crystal; functional; energy above the ground-state hull [meV/atom]; atomization energy per atom [eV/atom]; calculated density [g cm⁻³]; formation energy per atom including spin-orbit coupling [eV/atom]; experimental value
chalcopyrite silver gallium telluride; r²SCAN+rVV10; 0.0; 3.10; 5.96; -0.294; cohesive energy 2.81 eV per atom (mass spectrometry), density 6.05 g/cm³ (chalcopyrite, X-ray), formation enthalpy -140.2 kJ/mol, or -0.3633 eV/atom